Calculations on TiNbSe4 in P2/m with HSE06+D3(BJ) yield a cell volume of 119.7 Å³ and a number of atoms in the cell of 6. With r²SCAN, we obtain for Ra3CaAm2O9 in No. 164 a cell volume of 251.2 Å³ and a number of atoms in the cell of 15. With PBEsol, we obtain for SrMgSF2 in No. 99 a cell volume (Z = 1) of 86.14 Å³. With PBEsol, we obtain for Al4Ga2SbAs5 in No. 146 a cell volume (hexagonal axes, Z = 3) of 854.6 Å³.